{"formula": "BaAg2Hg2O4", "sg": "P4/nbm", "case": "at 300 K", "xc": "r²SCAN", "median MFP of heat-carrying phonons [nm]": 18, "median phonon group velocity (heat-carrying modes) [km/s]": 1.4, "median relaxation time of heat-carrying phonons [ps]": 11}